Calculated properties

Within r2SCAN+rVV10, Hf0.62Sc0.38O1.81 glass (remark: a learned potential made the glass) is found to have a Cahill-Pohl lower limit to the thermal conductivity at 300 K of 0.99 W/mK, a Cahill-Pohl lower limit to the thermal conductivity at high T of 1.1 W/mK, a longitudinal sound velocity of 5.21 km/s and a transverse acoustic velocity of 2.72 km/s.
Hf0.75Ta0.2La0.05O2.075 glass was studied in r2SCAN+rVV10 (remark: a learned potential made the glass), where its Cahill-Pohl lower limit to the thermal conductivity at 300 K equals 0.87 W/mK, its Cahill-Pohl lower limit to the thermal conductivity at high T equals 0.95 W/mK, its longitudinal sound velocity equals 4.50 km/s and its transverse acoustic velocity equals 2.40 km/s.
Within r2SCAN+rVV10, Ti0.49Ge0.34Al0.17O1.915 glass (remark: a learned potential made the glass) is found to have a Cahill-Pohl lower limit to the thermal conductivity at 300 K of 1.1 W/mK, a Cahill-Pohl lower limit to the thermal conductivity at high T of 1.2 W/mK, a longitudinal sound velocity of 5.66 km/s and a transverse acoustic velocity of 3.12 km/s.
Si19Te81 glass was studied in r2SCAN+rVV10 (remark: a learned potential made the glass; its conductivities tend to be high), where its Cahill-Pohl lower limit to the thermal conductivity at 300 K equals 0.22 W/mK, its Cahill-Pohl lower limit to the thermal conductivity at high T equals 0.23 W/mK, its longitudinal sound velocity equals 2.14 km/s and its transverse acoustic velocity equals 1.15 km/s.
C0.61H0.24B0.15 glass (2.814 g/cc) was studied in r2SCAN+rVV10 (remark: a learned potential made the glass; the glass is under strong stress), where its Cahill-Pohl lower limit to the thermal conductivity at 300 K equals 2.0 W/mK, its Cahill-Pohl lower limit to the thermal conductivity at high T equals 5.8 W/mK, its longitudinal sound velocity equals 14.9 km/s and its transverse acoustic velocity equals 8.70 km/s.
Within r2SCAN+rVV10, amorphous aluminum strontium oxide (Sr/(Al+Sr) = 0.21) (remark: a learned potential made the glass) is found to have a Cahill-Pohl lower limit to the thermal conductivity at 300 K of 1.1 W/mK, a Cahill-Pohl lower limit to the thermal conductivity at high T of 1.4 W/mK, a longitudinal sound velocity of 6.43 km/s and a transverse acoustic velocity of 3.53 km/s.
Zr0.51Hf0.29Lu0.12Ti0.08O1.94 glass was studied in r2SCAN+rVV10 (remark: a learned potential made the glass), where its Cahill-Pohl lower limit to the thermal conductivity at 300 K equals 1.0 W/mK, its Cahill-Pohl lower limit to the thermal conductivity at high T equals 1.1 W/mK, its longitudinal sound velocity equals 5.35 km/s and its transverse acoustic velocity equals 2.80 km/s.
Ge50Se36Si14 glass was studied in r2SCAN+rVV10 (remark: a learned potential made the glass; its conductivities tend to be high), where its Cahill-Pohl lower limit to the thermal conductivity at 300 K equals 0.47 W/mK, its Cahill-Pohl lower limit to the thermal conductivity at high T equals 0.49 W/mK, its longitudinal sound velocity equals 3.56 km/s and its transverse acoustic velocity equals 2.03 km/s.
C0.95H0.05 glass (2.440 g/cc) was studied in r2SCAN+rVV10 (remark: a learned potential made the glass), where its Cahill-Pohl lower limit to the thermal conductivity at 300 K equals 1.9 W/mK, its Cahill-Pohl lower limit to the thermal conductivity at high T equals 3.9 W/mK, its longitudinal sound velocity equals 12.8 km/s and its transverse acoustic velocity equals 7.23 km/s.
Si34Te66 glass was studied in r2SCAN+rVV10 (remark: a learned potential made the glass; its conductivities tend to be high), where its Cahill-Pohl lower limit to the thermal conductivity at 300 K equals 0.25 W/mK, its Cahill-Pohl lower limit to the thermal conductivity at high T equals 0.25 W/mK, its longitudinal sound velocity equals 2.31 km/s and its transverse acoustic velocity equals 1.30 km/s.
As22Sb27Sn15Te36 glass was studied in r2SCAN+rVV10 (remark: a learned potential made the glass; its conductivities tend to be high), where its Cahill-Pohl lower limit to the thermal conductivity at 300 K equals 0.28 W/mK, its Cahill-Pohl lower limit to the thermal conductivity at high T equals 0.29 W/mK, its longitudinal sound velocity equals 2.47 km/s and its transverse acoustic velocity equals 1.35 km/s.